DFT results

Mg$_3$BiSb (P2$_1$/m)
functional: r2SCAN+rVV10
isochoric specific heat at 298 K: 0.292 J/(g K)

Nb$_3$AtBr$_7$ (P3m1)
functional: HSE06
sizes of the largest moments within atomic spheres (Nb): 0.19 μB

CoIr (I4$_1$/amd), (112) facet
functional: r2SCAN
surface energy: 2.18 J/m2

NaCaLaH$_6$ (P3)
functional: SCAN
remark: doubtful: it includes the strain energy of another functional's geometry
energy of formation: -0.59 eV/atom